r²SCAN run on Ba3ZnGa3 (C2/m) finished: hull distance = 53 meV atom⁻¹, cohesive energy = 2.70 eV per atom, D(EF) = 0.44 per eV per atom, Sommerfeld constant without mass enhancement = 7.28 mJ/(mol K²), crystal density = 5.13 g/cc
r²SCAN run on intermetallic MoPt2Au (P4/mmm) finished: hull distance = 51 meV atom⁻¹, cohesive energy = 5.34 eV per atom, D(EF) = 0.64 per eV per atom, Sommerfeld constant without mass enhancement = 6.08 mJ/(mol K²), crystal density = 17.95 g/cc, ΔEf with SOC = -0.230 eV per atom
PBEsol+DMFT run on lutetium chromium oxide LuCrO4 (C2/c), fixed LuMoO4 cell finished: electronic heat capacity coefficient = 26.352 mJ/(mol K²)
r²SCAN run on intermetallic CaSc2Pd4Zn (R-3m) finished: hull distance = 90 meV atom⁻¹, cohesive energy = 4.24 eV per atom, D(EF) = 0.51 per eV per atom, Sommerfeld constant without mass enhancement = 9.68 mJ/(mol K²), crystal density = 7.18 g/cc
r²SCAN, harmonic, at constant volume run on Zr2Co2In (P4/mbm) finished: CV(298 K) from r2SCAN harmonic phonons = 118.5 J/(mol K)
r²SCAN run on NaYP2O7 (P21) finished: constant-volume heat capacity at 50 K = 35 J/(mol K), constant-volume heat capacity at 100 K = 86 J/(mol K), constant-volume heat capacity at 200 K = 146 J/(mol K), constant-volume heat capacity at 298 K = 184 J/(mol K), constant-volume heat capacity at 600 K = 238 J/(mol K), constant-volume heat capacity at 1000 K = 260 J/(mol K)
r²SCAN run on intermetallic TaFeIrZn (F-43m) finished: hull distance = 61 meV atom⁻¹, cohesive energy = 5.62 eV per atom, D(EF) = 0.72 per eV per atom, Sommerfeld constant without mass enhancement = 6.80 mJ/(mol K²), crystal density = 14.4 g/cc, ΔEf with SOC = -0.325 eV per atom
r²SCAN run on intermetallic TiRh3Ga2 (Cmmm) finished: hull distance = 51 meV atom⁻¹, cohesive energy = 5.27 eV per atom, D(EF) = 0.42 per eV per atom, Sommerfeld constant without mass enhancement = 6.00 mJ/(mol K²), crystal density = 9.85 g/cc
r²SCAN run on Ca6Bi2ON (Fm-3m) finished: hull distance = 47 meV atom⁻¹, cohesive energy = 3.96 eV per atom, D(EF) = 0.23 per eV per atom, Sommerfeld constant without mass enhancement = 5.5 mJ/(mol K²), crystal density = 4.98 g/cc, ΔEf with SOC = -1.469 eV per atom
r²SCAN run on strontium platinum silicide SrPt3Si2 (P6_3/mmc) finished: hull distance = 77 meV atom⁻¹, cohesive energy = 5.58 eV per atom, D(EF) = 0.39 per eV per atom, Sommerfeld constant without mass enhancement = 5.46 mJ/(mol K²), crystal density = 10.87 g/cc, ΔEf with SOC = -0.855 eV per atom
r²SCAN run on intermetallic Ba3Pt2Ag2Zn4 (P-3m1) finished: hull distance = 107 meV atom⁻¹, cohesive energy = 3.05 eV per atom, D(EF) = 0.33 per eV per atom, Sommerfeld constant without mass enhancement = 8.7 mJ/(mol K²), crystal density = 7.40 g/cc, ΔEf with SOC = -0.390 eV per atom
r²SCAN run on Al2SiS (I-42d) finished: phonon contribution to the entropy (T = 50 K) = 5.2 J/(mol K), phonon contribution to the entropy (T = 100 K) = 22.4 J/(mol K), phonon contribution to the entropy (T = 200 K) = 60.8 J/(mol K), phonon contribution to the entropy (T = 298 K) = 92.0 J/(mol K), phonon contribution to the entropy (T = 600 K) = 155.6 J/(mol K), phonon contribution to the entropy (T = 1000 K) = 205.2 J/(mol K)
r²SCAN run on LaRuAs2 (I4/mmm) finished: hull distance = 76 meV atom⁻¹, cohesive energy = 5.00 eV per atom, D(EF) = 0.33 per eV per atom, Sommerfeld constant without mass enhancement = 3.08 mJ/(mol K²), crystal density = 7.51 g/cc
r²SCAN run on SrMg4Al (Pmma) finished: hull distance = 47 meV atom⁻¹, cohesive energy = 2.11 eV per atom, D(EF) = 0.34 per eV per atom, Sommerfeld constant without mass enhancement = 4.86 mJ/(mol K²), crystal density = 2.22 g/cc
r²SCAN+rVV10 run on intermetallic Ba2SrBi2 (P4/mbm) finished: hull distance = 86 meV atom⁻¹, cohesive energy = 3.37 eV per atom, D(EF) = 0.08 per eV per atom, Sommerfeld constant without mass enhancement = 0.95 mJ/(mol K²), crystal density = 6.22 g/cc, ΔEf with SOC = -1.075 eV per atom
r²SCAN run on intermetallic Sc3Pt3Zn (Cmcm) finished: hull distance = 77 meV atom⁻¹, cohesive energy = 5.48 eV per atom, D(EF) = 0.64 per eV per atom, Sommerfeld constant without mass enhancement = 10.50 mJ/(mol K²), crystal density = 10.12 g/cc, ΔEf with SOC = -1.100 eV per atom
PBEsol+DMFT run on CoPt3Ni4 (C2) finished: electronic heat capacity coefficient = 124.56 mJ/(mol K²)
r²SCAN run on tungsten chromium boride WCr3B4 (Imm2) finished: hull distance = 7 meV atom⁻¹, cohesive energy = 5.81 eV per atom, D(EF) = 0.33 per eV per atom, Sommerfeld constant without mass enhancement = 6.32 mJ/(mol K²), crystal density = 8.92 g/cc, ΔEf with SOC = -0.401 eV per atom
r²SCAN run on rubidium neptunium fluoride Rb5Np2F12 (C2/m) finished: hull distance = 37 meV atom⁻¹, cohesive energy = 4.71 eV per atom, D(EF) = 0.50 per eV per atom, Sommerfeld constant without mass enhancement = 22.4 mJ/(mol K²), crystal density = 4.86 g/cc, ΔEf with SOC = -3.484 eV per atom
PBEsol+DMFT run on nickel tantalum sulfide NiTa2S6 (C2/m), sheet, thickness 1 layer finished: electronic heat capacity coefficient = 4.257 mJ/(mol K²)
r²SCAN run on intermetallic Fe3NiRh4 (Pmmm) finished: hull distance = 11 meV atom⁻¹, cohesive energy = 5.22 eV per atom, D(EF) = 0.63 per eV per atom, Sommerfeld constant without mass enhancement = 11.76 mJ/(mol K²), crystal density = 10.03 g/cc
PBEsol+DMFT run on vanadium disilicide (VSi2) (I4/mmm) finished: electronic heat capacity coefficient = 3.309 mJ/(mol K²) [experiment: VSi2 (P6222): Sommerfeld coefficient 6.06 mJ/(mol K²) (low-temperature specific heat)]
r²SCAN run on Zr4SnAsN2 (P-6m2) finished: hull distance = 102 meV atom⁻¹, cohesive energy = 6.18 eV per atom, D(EF) = 0.32 per eV per atom, Sommerfeld constant without mass enhancement = 6.00 mJ/(mol K²), crystal density = 7.32 g/cc, ΔEf with SOC = -1.368 eV per atom
r²SCAN+rVV10 run on non-crystalline Si44Ge16Se26Te14 (remark: a learned potential made the glass) finished: S_vib at T = 300 K = 3.88 k_B per atom, energy of zero-point motion = 40.5 meV atom⁻¹
r²SCAN run on Ba2Cu(OH)6 (P21/c) finished: constant-volume heat capacity at 50 K = 51 J/(mol K), constant-volume heat capacity at 100 K = 114 J/(mol K), constant-volume heat capacity at 200 K = 189 J/(mol K), constant-volume heat capacity at 298 K = 231 J/(mol K), constant-volume heat capacity at 600 K = 290 J/(mol K), constant-volume heat capacity at 1000 K = 318 J/(mol K)
PBEsol+DMFT run on rocksalt titanium(III) nitride (TiN) (Fm-3m), -1% biaxial strain parallel to (111) finished: electronic heat capacity coefficient = 2.260 mJ/(mol K²) [experiment: unstrained TiN (Fm-3m): Sommerfeld coefficient 2.5 mJ/(mol K²) (low-temperature specific heat)]
PBEsol+DMFT run on CaRhFeGe2 (I-4m2) finished: electronic heat capacity coefficient = 13.745 mJ/(mol K²)
PBEsol+DMFT run on platinum palladium arsenide PtPd3As (C2/m) finished: electronic heat capacity coefficient = 4.960 mJ/(mol K²)
r²SCAN+rVV10 run on non-crystalline 71.1SiO2–25.8BaO–3.1Al2O3 (mol%) (remark: a learned potential made the glass) finished: S_vib at T = 300 K = 2.15 k_B per atom, energy of zero-point motion = 91.8 meV atom⁻¹
r²SCAN run on lanthanum yttrium phosphide LaY3P4 (Cmmm) finished: hull distance = 21 meV atom⁻¹, cohesive energy = 5.57 eV per atom, D(EF) = 0.06 per eV per atom, Sommerfeld constant without mass enhancement = 1.20 mJ/(mol K²), crystal density = 4.54 g/cc
r²SCAN run on intermetallic ScZrAg6 (Pmm2) finished: hull distance = 29 meV atom⁻¹, cohesive energy = 3.49 eV per atom, D(EF) = 0.53 per eV per atom, Sommerfeld constant without mass enhancement = 10.08 mJ/(mol K²), crystal density = 8.94 g/cc
r²SCAN run on barium ruthenium oxide Ba6Ru3O14 (P3) finished: hull distance = 99 meV atom⁻¹, cohesive energy = 5.22 eV per atom, D(EF) = 0.39 per eV per atom, Sommerfeld constant without mass enhancement = 21.2 mJ/(mol K²), crystal density = 5.44 g/cc